Computed values

Cr4W3Nb2 [P-3m1] / SevenNet-0 (machine-learned potential) / unit cell volume 130.7 Å³ / number of atoms in the cell 9
NbWMo [P3m1] / revPBE / unit cell volume (Z = 1) 50.18 Å³ / volume per atom 16.73 Å³
Pt9B [P-31m] / r²SCAN / unit cell volume (Z = 1) 146.6 Å³
W3P2N [R32] / r²SCAN / unit cell volume (hexagonal axes) 236.6 Å³ / number of atoms in the cell 18 / volume per atom 13.14 Å³
HgCd2Te3 [Pmn2_1] / r2SCAN+rVV10 / unit cell volume (12 atoms) 415.8 Å³ / volume per atom 34.65 Å³
Cs2PtC18H18Cl6 [P-3m1] / r2SCAN+rVV10 / unit cell volume 524.2 Å³ / number of atoms in the cell 45 / volume per atom 11.65 Å³
HfLa2MgO6 [R3] / MACE-MPA-0 (machine-learned potential) / unit cell volume (hexagonal axes) 402.3 Å³ / number of atoms in the cell 30
AlNb3C2 [P6_3/mmc] / GGA-PBE / unit cell volume 162.1 Å³ / number of formula units Z 2
LaHI2 [P6_3/mmc] / vdW-DF / unit cell volume 261.5 Å³ / number of atoms in the cell 8
Al10TiW [P312] / GGA-PBEsol / unit cell volume 186.5 Å³ / number of formula units Z 1 / volume per atom 15.54 Å³
Pd8PI [P-4] / PET-OMat-S (machine-learned potential) / unit cell volume (Z = 1) 165.4 Å³
BiAgP2Se6 [R-3] / r²SCAN / unit cell volume (hexagonal axes) 1627 Å³ / number of formula units Z 6 / volume per atom 27.12 Å³